| Compound | Space group | Theory | Result |
|---|---|---|---|
| HfRh$_2$Zn | P4/mmm | r²SCAN | volume of the conventional unit cell (4 atoms) 60.04 Å³ |
| SrMgPd2Al | I-4m2 | r²SCAN | volume of the conventional unit cell 209.9 Å³; number of formula units Z 2 |
| Y$_4$Si$_3$GeO$_{14}$ | Pm | r²SCAN+rVV10 | unit-cell volume 284.3 Å³; number of formula units Z 1; volume per atom 12.92 Å³ |
| Cd3Zn2STe4 | Cm | Stillinger-Weber (force field) | unit cell volume 593.7 Å³; number of formula units Z 2 |
| SnSe2O6 | P21/c | r²SCAN | unit cell volume 270.7 Å³; number of atoms in the cell 18 |
| MgCd7Si4 | P-43m | PET-OMAD-S (machine-learned potential) | conventional cell volume 256.3 Å³; number of atoms in the cell 12 |
| shandite-type Co$_3$Sn$_2$S$_2$ | - | r²SCAN | cell volume (hexagonal axes) 324.0 Å³; number of atoms in the cell 21 |
| AgGa5 | I4/mcm | PET-OMat-S (machine-learned potential) | unit cell volume 464.7 Å³; number of formula units Z 4 |
| PdSiS$_3$ | C2/m | optB86b-vdW | cell volume V 414.2 Å³; number of atoms in the cell 20; volume per atom 20.71 Å³ |
| HfCo6As4 | P-6m2 | r²SCAN | unit cell volume 142.2 Å³; number of formula units Z 1 |
| Pd$_3$Te$_2$ | R32 | LDA | cell volume V (hexagonal axes) 307.0 Å³; number of atoms in the cell 15 |
| NiAg3 | Pm-3m | GGA-PBEsol | unit-cell volume 60.27 Å³; number of formula units Z 1 |
| CuHg$_2$Cd$_8$MoTe$_8$Se$_4$ | Cm | r²SCANh | unit cell volume 1520 Å³; number of formula units Z 2; volume per atom 31.66 Å³ |
| TiTaVCo3Sn2Bi | Cm | r²SCAN | unit cell volume (Z = 2) 307.6 Å³; volume per atom 17.09 Å³ |
| Ti$_3$Ir$_2$ZnC | Fd$\bar{3}$m | GGA-PBEsol | unit cell volume 1494 Å³; number of atoms in the cell 112 |
| W4Ta3 | I4mm | MACE-MPA-0 (machine-learned potential) | volume of the unit cell (14 atoms) 242.3 Å³; volume per atom 17.31 Å³ |
| Hf$_2$ReCo$_3$ | P6$_3$/mmc | GGA-PBEsol | conventional cell volume 166.2 Å³; number of atoms in the cell 12 |
| NiCo6Ge | P-6m2 | GGA-PBEsol | cell volume V 85.45 Å³; number of atoms in the cell 8; volume per atom 10.68 Å³ |
| tetraindium tritelluride | Pnnm | r²SCAN+rVV10 | unit-cell volume (28 atoms) 898.5 Å³; volume per atom 32.09 Å³ |
| La$_3$ZnIn$_2$ | P4/mmm | HSE06 | unit-cell volume 178.0 Å³; number of formula units Z 1 |
| CdSnSeTe | P4/mmm | vdW-DF-cx | volume of the conventional unit cell 108.9 Å³; number of atoms in the cell 4; volume per atom 27.21 Å³ |
| Ge$_2$CN$_4$ | Aea2 | GGA-PBEsol | volume of the conventional unit cell (28 atoms) 414.8 Å³ |
| In$_3$P$_2$Sb | C222 | PET-MAD-S 1.6 (machine-learned potential) | volume of the conventional unit cell 684.6 Å³; number of formula units Z 4 |
| ThPoO4 | I41/a | r²SCAN | conventional cell volume (24 atoms) 341.3 Å³ |